ZB indium monophosphide, substitutional Mo impurity at the In site, in the growth that favours it most by r2SCAN+rVV10 with HSE06 band edges => formation energy (E_F = E_g/2) 2.49 eV
Ag2CdSiTe2Se2 (space group C2), Cd vacancy, in the growth that favours it most by r2SCAN+rVV10 with HSE06 band edges => formation energy (E_F = E_g/2) 0.82 eV
Ca9CdO10 (space group C2/m), interstitial O, in the growth that favours it most by r2SCAN with HSE06 band edges => formation energy (E_F = E_g/2) 2.42 eV
Ag2PSe3 (silver hexaselenohypodiphosphate) (space group P212121), substitutional As impurity at the Se site, site 4a at 0.21 0.88 0.74, in the growth that favours it most by r2SCAN with HSE06 band edges => formation energy (E_F = E_g/2) 0.57 eV
beta-calcium tetraborate, Ca monovacancy, in the growth that favours it most by r2SCAN with HSE06 band edges => formation energy (E_F = E_g/2) -1.33 eV
Hg2ZnS3 (space group Cmc21), interstitial H, in the growth that favours it most by r2SCAN with HSE06 band edges => formation energy (E_F = E_g/2) 0.75 eV
RbBe2P3O10 (space group C2/c), Cl on O's site, site 8f at 0.17 0.07 0.86, in the growth that favours it most by r2SCAN with HSE06 band edges => formation energy (E_F = E_g/2) 2.00 eV
Sr3P6O6N8 (space group P-3), interstitial O, in equilibrium with the phases into which the crystal would decompose by r2SCAN with HSE06 band edges => formation energy (E_F = E_g/2) 1.90 eV